vdW-DF-cx gives Li2CdSiSe4 (space group I-4) a unit cell volume of 389.3 Å³ and a number of atoms in the cell of 16. MACE-MPA-0 (machine-learned potential) predicts that orthorhombic CuAgSb$_{2}$S$_{4}$ (space group Pmn2$_{1}$, No. 31) has a volume of the conventional unit cell (Z = 2) of 369.6 Å³. r²SCAN predicts that tetragonal TlPO$_{4}$ (space group I$\bar{4}$, No. 82) has a cell volume V of 195.5 Å³ and a number of formula units Z of 2. SCAN+rVV10 predicts that KRbRuO2Cl4 (space group I-4m2) has a unit cell volume of 421.0 Å³, a number of atoms in the cell of 18 and a volume per atom of 23.39 Å³. MACE-MPA-0 (machine-learned potential) predicts that monoclinic SrCo$_{2}$GeP (space group Cm, No. 8) has a unit-cell volume of 518.6 Å³ and a number of atoms in the cell of 30. PET-OMat-S (machine-learned potential) gives orthorhombic Ta$_{14}$SiGe (space group Cmmm, No. 65) a volume of the conventional unit cell (32 atoms) of 570.9 Å³ and a volume per atom of 17.84 Å³. GGA-PBEsol predicts that triclinic Sc$_{8}$Te$_{7}$Se$_{5}$ (space group P1, No. 1) has a volume of the conventional unit cell of 526.1 Å³ and a number of formula units Z of 1. r²SCAN gives Sc2Co2In (space group P4/mbm) a conventional cell volume of 173.7 Å³ and a number of atoms in the cell of 10. r2SCAN+U gives CsCuCrF6 (space group Imma) a unit-cell volume (36 atoms) of 550.1 Å³ and a volume per atom of 15.28 Å³. r2SCAN+SOC gives tetragonal Ta$_{2}$Ru (space group P4/mmm, No. 123) a volume of the conventional unit cell (Z = 2) of 98.69 Å³ and a volume per atom of 16.45 Å³. GGA-PBEsol predicts that ZrTi3Si4 (space group Cmc21) has a cell volume V of 488.9 Å³ and a number of formula units Z of 4. HSE06+D3 predicts that rhombohedral AgBiTeSe (space group R3m, No. 160) has a unit cell volume (hexagonal axes) of 305.8 Å³ and a number of formula units Z of 3. r²SCAN gives rhombohedral Mg$_{15}$ZrTi$_{16}$O$_{48}$ (space group R3, No. 146) a cell volume (hexagonal axes) of 2467 Å³ and a number of atoms in the cell of 240. MACE-MPA-0 (machine-learned potential) predicts that rhombohedral BiSc$_{3}$O$_{6}$ (space group R$\bar{3}$, No. 148) has a cell volume V (hexagonal axes, 30 atoms) of 423.8 Å³. MACE-MPA-0 (machine-learned potential) gives cubic Ag$_{3}$PO$_{4}$ (space group P$\bar{4}$3m, No. 215) a unit cell volume of 120.0 Å³ and a number of formula units Z of 1. SevenNet-l3i5 (machine-learned potential) gives NiCu2In3 (space group P3m1) a unit cell volume (6 atoms) of 112.9 Å³. GGA-PBEsol predicts that tetragonal SrPbTi$_{2}$O$_{6}$ (space group P4/mmm, No. 123) has a conventional cell volume of 119.7 Å³, a number of atoms in the cell of 10 and a volume per atom of 11.97 Å³. r²SCAN gives tetragonal Ru$_{3}$Al$_{5}$ (space group P4mm, No. 99) a cell volume V of 117.2 Å³ and a number of formula units Z of 1. r²SCAN gives orthorhombic Fe$_{7}$Au$_{2}$Al (space group Pmma, No. 51) a volume of the unit cell of 263.6 Å³ and a number of formula units Z of 2. optB88-vdW gives tetragonal Ni$_{5}$Al$_{4}$Si (space group P4/mmm, No. 123) a cell volume (Z = 1) of 118.9 Å³. BLYP gives trigonal CaMn$_{2}$Sb$_{2}$ (space group P$\bar{3}$m1, No. 164) a volume of the conventional unit cell (5 atoms) of 136.7 Å³. PW91 predicts that rhombohedral Sb (space group R$\bar{3}$m, No. 166) has a unit cell volume (hexagonal axes, 6 atoms) of 191.4 Å³. GGA-PBEsol gives cubic Co$_{2}$GaAl (space group Fm$\bar{3}$m, No. 225) a cell volume V of 181.3 Å³ and a number of formula units Z of 4. r2SCAN+rVV10 predicts that monoclinic Na$_{2}$InSbSe$_{4}$ (space group P2/m, No. 10) has a cell volume (Z = 1) of 196.4 Å³. r2SCAN+rVV10 predicts that monoclinic SiH$_{2}$S (space group C2/m, No. 12) has a conventional cell volume (Z = 4) of 240.3 Å³ and a volume per atom of 15.02 Å³. r²SCAN predicts that monoclinic Co$_{4}$NiSi$_{10}$ (space group C2/m, No. 12) has a unit cell volume of 376.8 Å³ and a number of atoms in the cell of 30. revPBE predicts that rock-salt TiC (space group Fm$\bar{3}$m, No. 225) has a unit-cell volume (Z = 4) of 82.63 Å³. r²SCAN gives hexagonal Ta$_{2}$V$_{3}$Si (space group P6$_{3}$/mmc, No. 194) a unit cell volume of 174.6 Å³ and a number of atoms in the cell of 12. r²SCAN predicts that Sc3GaO4 (space group P-3m1) has a volume of the unit cell of 119.5 Å³ and a number of formula units Z of 1. PET-MAD-S 1.6 (machine-learned potential) gives orthorhombic InGa$_{3}$P$_{3}$As (space group Amm2, No. 38) a unit cell volume of 355.5 Å³ and a number of formula units Z of 2. GGA-PBEsol predicts that hexagonal NbMnSi (space group P$\bar{6}$2m, No. 189) has a volume of the unit cell of 121.7 Å³ and a number of atoms in the cell of 9. GGA-PBEsol predicts that trigonal ZrTa$_{3}$Fe$_{7}$Co (space group P3m1, No. 156) has a cell volume V (Z = 1) of 151.9 Å³.